Computed values

According to r2SCAN meta-GGA, orthorhombic WTa2Si6 (C222, No. 21) has a cell volume of 253.2 Å³ and a number of atoms in the cell of 18.
According to r2SCAN+rVV10, monoclinic SnCdAg2Se4 (Pm, No. 6) has a cell volume of 221.6 Å³ and a number of atoms in the cell of 8.